DFT results

| compound | space group | method | electronic density of states at the Fermi level N(EF) [per eV per atom] |
|---|---|---|---|
| CaAg4In2Ga | R-3m | r2SCAN | 0.36 |